DFT (r2SCAN) gives Y2Ag3SbSe6 [C2/m] a calculated bandgap of 0.9 eV.
hybrid DFT (HSE06) predicts that the (1 0 0) facet of Sc6CN2 [C2/m] (thickness t = 6.9 Å) has a calculated bandgap of 0.0 eV.
GFN1-xTB (tight binding) gives 2H-carborundum [P6_3mc] (ε_biax = +0.8% in the (11-20) plane) a calculated bandgap of 2.6 eV. When unstrained SiC (2H, P63mc) is measured, the band gap is 3.33 eV (indirect, exciton gap).
GW (G0W0@HSE06) predicts that B4BiAsSb2 [Amm2] (ε_biax = +0.8% in the (001) plane) has a calculated bandgap of 1.1 eV.
PBEsol+D3(BJ) gives GaAl2P2Sb [I-4m2] (at a pressure of 2 GPa) a calculated bandgap of 0.9 eV.
hybrid DFT (HSE06) gives MnIrGe2 [P21] a calculated bandgap of 0.0 eV.
DFT (r2SCAN) gives HfCo2NiSi5 [P3m1] (-0.8% uniaxial strain along [0001]) a calculated bandgap of 0.0 eV.
hybrid DFT (HSE06) predicts that HgGaSCl [P3m1] has a calculated bandgap of 1.4 eV.
hybrid DFT (HSE06) gives Y3VO5(OH)3 [P21/m] a calculated bandgap of 3.6 eV.
r²SCAN+D4 gives the (010) surface of Rb5H3Cl2 [C2/m] (8.7 Å film) (remark: doubtful: the cells may differ in a second way, such as a distortion that only some of them made, so their differences needn't come from the stated change) a calculated bandgap of 3.2 eV.
GW (G0W0@r²SCAN) predicts that SrCa5O6 [C2/m] has a calculated bandgap of 6.3 eV.
hybrid DFT (HSE06) predicts that K2HgZn2Se4 [C2/m] has a calculated bandgap of 1.5 eV.
hybrid DFT (HSE06) gives La3Mo2O10 [P1] a calculated bandgap of 1.5 eV.
DFT (r2SCAN) gives Cs2AgIrCl6 [Fm-3m] a calculated bandgap of 1.0 eV.
GW (G0W0@r²SCAN) predicts that ScInO3 [Pnma] has a calculated bandgap of 4.8 eV.
DFT (r2SCAN) predicts that AlSiP [P3m1] (-3% biaxial strain in the (0001) plane) has a calculated bandgap of 0.9 eV.
hybrid DFT (HSE06) gives Pb4SSe2Te [P4/mmm] (+1% biaxial strain in the (001) plane) a calculated bandgap of 0.6 eV.
hybrid DFT (HSE06) gives BaLu2S4 [Pnma] a calculated bandgap of 2.6 eV.
optB88-vdW predicts that RbAuH2I4 [I222] (at the lattice parameters of RbAgH2I4) has a calculated bandgap of 2.0 eV.
DFT (r2SCAN) predicts that BaGe6N8 [Imm2] has a calculated bandgap of 2.2 eV.
DFT (PBEsol) gives Zr6NO [R-3] a calculated bandgap of 0.0 eV.
hybrid DFT (HSE06) gives CuSbOSe [Pmc2_1] a calculated bandgap of 1.3 eV.
GW (G0W0@r²SCAN) gives ordered SbSeBr0.25Cl0.75 [P3m1] (-1.2% uniaxial strain parallel to [1-100]) a calculated bandgap of 1.6 eV.
hybrid DFT (HSE06) gives YScSe3 [Pnma] a calculated bandgap of 2.2 eV.